First-principles data

Cs2AlBS4 [Fddd] was studied in HSE06, where its calculated least direct gap equals 4.39 eV and its calculated band gap with spin-orbit coupling equals 4.23 eV. Within r2SCAN+rVV10, NaBr(100) [Fm-3m] on Y3Al5O12(100) [Ia-3d], fit 2 is found to have a work of separation of 0.614 J/m², a shortest distance across of 2.15 Å and an interface dipole of -0.184 eV. Ta4SiP [P4/mcc, #124] was studied in r2SCAN, where its absorption of a small sphere in water (400 to 700 nm) equals 11 μm²/μm³ and its absorption of a small sphere in water (700 to 1350 nm) equals 5.2 μm²/μm³. a CaNiC2O6(01-12) slab [R-3, #148] (outermost layer C, subsurface O) was studied in r2SCAN+U, where its surface energy equals 0.77 J/m². Within r2SCAN+rVV10 with HSE06 band edges, Nb on Zr's site in Cs2Ac2ZrSe6 [C2/m] is found to have a zero phonon line (hole capture at charge 0) of 1.43 eV, a relaxation energy (hole capture at charge 0) of 0.33 eV, a mean phonon energy (hole capture at charge 0) of 22 meV, a lower bound on the Huang Rhys factor (hole capture at charge 0) of 15.3, a classical barrier to nonradiative capture (hole capture at charge 0) of 0.91 eV and an emission peak if radiative (hole capture at charge 0) of 1.10 eV. Within r2SCAN+rVV10 with HSE06 band edges, a Te vacancy defect (v_Te) in SnCa3Te4 [P4/mmm, #123] (site 1d at 0.5 0.5 0.5, in the growth that favours it most) is found to have a formation energy with Fermi level at valence band top (charge +2) of 1.93 eV, a formation energy with Fermi level at valence band top (charge 0) of 2.52 eV, a formation energy with Fermi level at valence band top (charge -1) of 3.30 eV and a formation energy with Fermi level at valence band top (charge -2) of 4.20 eV. GaZnY [P-6m2, #187] was studied in PET-OMAD-S (machine-learned potential), where its elastic Debye temperature equals 345.2 K. Within optB88-vdW, ordered La4WTe2Se0.5S0.5 [C2/m, #12] (remark: doubtful: it includes the strain energy of another functional's geometry) is found to have a formation energy of -0.99 eV per atom. Mn5As4 [Cmc2_1, #36] was studied in r2SCAN, where its magnetic moment equals 0.41 μB per atom. orthorhombic TiDy2O5 was studied in r2SCAN (remark: 4f levels left out), where its energy above hull equals 0.0 meV/atom and its density equals 7.04 g/cm³. WCa2O5 [C2/c, #15] was studied in PBEsol, where its mean distance from the Ca site to its 6 nearest neighbours equals 2.386 Å. Within r2SCAN, Ir2NbMg [I4/mmm, #139] is found to have a quadrupole coupling size (Nb) of 6.90 MHz and a highest NQR line (Nb) of 1.15 MHz.